When CoTi(PO4)2 (P-1, #2) is calculated with r2SCAN+U, the constant-volume specific heat (Cv, 298 K) is 0.653 kJ/(kg K). When Sr2TaN3 (C2/c, #15) is calculated with r2SCAN meta-GGA, the constant-volume specific heat (Cv, 298 K) is 0.305 kJ/(kg K). When CaYbH2Cl2 (P4mm) is calculated with r2SCAN meta-GGA, the constant-volume specific heat (Cv, 298 K) is 0.370 kJ/(kg K). When ScRhF6 (R-3, #148) is calculated with r2SCAN meta-GGA, the constant-volume specific heat (Cv, 298 K) is 0.620 kJ/(kg K). We ran r2SCAN meta-GGA on InGeF7 (P21, #4) and found that its constant-volume specific heat (Cv, 298 K) is 0.567 kJ/(kg K).